- Ba2RuInO6 (space group Fm-3m, cubic), +1% equibiaxial strain in (111): PBEsol (remark: not the ground state) largest on-site spin moment 1.622 μ_B, energy difference ΔE with respect to the unstrained lattice 2.276 meV per atom, mean in-plane stress (negative in compression) 2.644 GPa
- Li2Co(CO3)2 (space group P2_1/c, monoclinic): r2SCAN+U separation of the two highest valence bands in the VBM spin channel 0.10 eV